Calculated properties

When Ca3NiCu2 [Pnma] is calculated with DFT-r2SCAN, the ρλ product along the least favorable axis is 34.5 ×10⁻¹⁶ Ω m².
When Si on Ga's site in CdGaON [Pca21] is calculated with r2SCAN with HSE06 band edges, the (0/+1) CTL above the VBM is 1.63 eV and the (0/+1) CTL below the CBM is 0.02 eV.
When CaAu [Pnma] is calculated with DFT-r2SCAN, the 5d orbital population per Au atom (occupied states) is 9.8 and the centroid of the occupied Au 5d PDOS (E_F = 0) is -4.80 eV.
When TiMoN [Pmn2_1] is calculated with PET-OMAD-S (machine-learned potential), the lowest optical phonon frequency at Γ (imaginary shown as negative) is 157.8 cm⁻¹.